Computed values

- Rb2PaNpO6 (P4/mmm, #123): r²SCAN magnetic moment 0.00 μB per formula unit
- germanium phosphide (Cmmm, #65): r²SCAN+D4 magnetic moment 0.00 μB per formula unit
- CsYTe4 (P4/nbm): r²SCAN+rVV10 magnetic moment 0.00 μB per formula unit
- SrLaMnSbO6 (Pc, #7): r²SCAN magnetic moment 0.00 μB per formula unit
- CoAlGe (P4/nmm, #129): GGA-PBEsol magnetic moment 0.39 μB per formula unit
- copper stannate (R32, #155): HSEsol (remark: another spin order may be lower) magnetic moment 1.0 μB per formula unit
- Li6CuSi2 (P-3m1, #164): r²SCAN magnetic moment 0.00 μB per formula unit
- Ag2CrO2 (P-3m1, #164): r²SCAN magnetic moment 2.8 μB per formula unit
- CsIr4Ga2Sn2 (I4/mmm, #139): r²SCAN magnetic moment 0.00 μB per formula unit
- LiAgO2 (C2/m, #12): r²SCAN+rVV10 magnetic moment 0.00 μB per formula unit
- YSb2O4I (P4/mmm, #123): r²SCAN magnetic moment 0.00 μB per formula unit
- Fe3Ni5Si6B2 (P1, #1): r²SCAN magnetic moment 0.00 μB per formula unit
- Sr4Co2Fe2O11 (Immm): r²SCAN magnetic moment 0.00 μB per formula unit
- Ga2BiAs (I-42d, #122): HSE06+D3 magnetic moment 0.00 μB per formula unit
- Ag3(AsF6)F6 (P-1): r²SCAN magnetic moment 0.00 μB per formula unit
- Pt5Cu2Ni (R-3m, #166): BEEF-vdW (remark: another spin order may be lower) magnetic moment 1.32 μB per formula unit
- Li3Sr3Ag (Imm2, #44): r²SCAN magnetic moment 0.00 μB per formula unit
- MnMoN (P4/nmm, #129): r²SCAN magnetic moment 0.00 μB per formula unit
- ZnNi3O6 (R3, #146): r²SCAN+U magnetic moment 2.0 μB per formula unit
- BaCo4O7 (P63/m, #176): r²SCAN (remark: not the ground state) magnetic moment 7.99 μB per formula unit
- CoAu3 (I4/mmm, #139): PBEsol+SOC (remark: not the ground state) magnetic moment 1.77 μB per formula unit
- TlCu5S3 (Cmcm, #63): r²SCAN magnetic moment 0.00 μB per formula unit
- Cs2MnSnTe4 (I-42m, #121): r²SCAN magnetic moment 0.00 μB per formula unit
- LiEuSb (Pnma, #62): r²SCAN+rVV10 magnetic moment 7.00 μB per formula unit